Hg3GaAsSCl4 (P63mc) by r2SCAN+rVV10 => minimum Ga–Cl interatomic distance 2.18 Å, minimum Hg–S interatomic distance 2.42 Å, minimum Hg–As interatomic distance 2.48 Å
MgMoTeO6 (P21212) by r2SCAN+rVV10 => minimum Mo–O interatomic distance 1.71 Å, minimum Te–O interatomic distance 1.89 Å, minimum Mg–O interatomic distance 2.05 Å
C12H14N4O6Zn (P-1) by r2SCAN+rVV10 => minimum O–H interatomic distance 0.98 Å, minimum C–H interatomic distance 1.08 Å, minimum C–O interatomic distance 1.24 Å, minimum C–N interatomic distance 1.33 Å, minimum Zn–N interatomic distance 2.10 Å
Ti2OF5 (P3221) by r2SCAN+U => minimum Ti–O interatomic distance 1.79 Å, minimum Ti–F interatomic distance 1.91 Å
CrCo2Pt9 (P4/mmm) by DFT (r2SCAN) => minimum Co–Pt interatomic distance 2.73 Å, nearest-neighbour spacing d(Pt–Pt) 2.73 Å, minimum Cr–Pt interatomic distance 2.74 Å
ZnGaSn2 (R3m) by DFT (r2SCAN) => minimum Zn–Ga interatomic distance 2.81 Å, minimum Zn–Sn interatomic distance 2.83 Å
Na2CuSb2 (C2/m) by r2SCAN+rVV10 => minimum Cu–Sb interatomic distance 2.60 Å, minimum Na–Sb interatomic distance 3.13 Å
BaSr2In6O12 (P-6) by DFT (r2SCAN) => minimum In–O interatomic distance 2.16 Å, minimum Sr–O interatomic distance 2.48 Å, minimum Ba–O interatomic distance 2.73 Å
Cs3Tl3SrI8 (R-3m) by r2SCAN+rVV10 => minimum Sr–I interatomic distance 3.30 Å, minimum Tl–I interatomic distance 3.50 Å, minimum Cs–I interatomic distance 3.78 Å
MgTiMoO6 (P42nm) by DFT (r2SCAN) => minimum Mo–O interatomic distance 1.89 Å, minimum Ti–O interatomic distance 1.94 Å, minimum Mg–O interatomic distance 2.05 Å
RbTlVI6 (P312) by r2SCAN+U+rVV10 => minimum V–I interatomic distance 2.84 Å, minimum Tl–I interatomic distance 3.02 Å, minimum Rb–I interatomic distance 3.57 Å
CoIr (P2/m) by DFT (r2SCAN) => nearest-neighbour spacing d(Co–Co) 2.52 Å, minimum Co–Ir interatomic distance 2.54 Å